DFT results

crystal & space group & functional & result \\
\hline
LuPt2Cu3 & R3m & DFT (r2SCAN) & Fermi-level density of states g(E$_{F}$) in the presence of SOC 0.34 per eV per atom; atomisation energy per atom including spin-orbit effects 4.93 eV/atom \\
AlTi$_{5}$Sb$_{2}$ & I4/mcm & DFT (r2SCAN) & Fermi-level density of states g(E$_{F}$) in the presence of SOC 0.69 per eV per atom \\
Zn$_{5}$TaTi$_{6}$ & Immm & DFT (r2SCAN) & Fermi-level density of states g(E$_{F}$) in the presence of SOC 0.74 per eV per atom; atomisation energy per atom including spin-orbit effects 3.74 eV/atom \\
Gd2OsB6 & Pbam & DFT (r2SCAN) & Fermi-level density of states g(E$_{F}$) in the presence of SOC 0.06 per eV per atom \\
Ta$_{4}$AgS$_{8}$ & Pm & r2SCAN+rVV10 & Fermi-level density of states g(E$_{F}$) in the presence of SOC 0.36 per eV per atom \\
Sn$_{4}$Pd$_{15}$Fe & P4/mmm & DFT (r2SCAN) & Fermi-level density of states g(E$_{F}$) in the presence of SOC 0.38 per eV per atom \\
Zr$_{2}$SbAs & P6$_{3}$/mmc & DFT (r2SCAN) & Fermi-level density of states g(E$_{F}$) in the presence of SOC 0.28 per eV per atom \\
BiGa$_{5}$ & Cmmm & DFT (r2SCAN) & Fermi-level density of states g(E$_{F}$) in the presence of SOC 0.37 per eV per atom \\